First-principles data

1. rhombohedral Mn2Fe4Co3Sn (R3m, #160): DFT-PBE volume 12.4 Å3/atom